## sodium praseodymium ruthenium hydride (NaPrRuH6) (P42/mmc)
PBEsol results
DOS near EF (about ±0.4 eV): 0.674 states/eV per atom
degree of spin polarisation around EF: 99.98 %
highest spin magnetic moment among all atomic sites: 1.912 Bohr magnetons
total-energy difference E − E(ordered F-43m): 14.04 meV atom⁻¹

## Ni-Ag compound NiAg5 (Cmmm), +0.75% biaxial strain in the (001) plane
r2SCAN results
cell volume per atom: 16 Å³ per atom

## LiSi2N3 (Cmc21), H_i
DD-RSH-CAM results
(1+/1-) CTL above the VBM: 4.63 eV
(1+/1-) CTL below the CBM: 3.03 eV

## La1.25Lu0.75O3 (Ia-3), configurationally random alloy
r2SCAN results
ΔEf: -3.7 eV atom⁻¹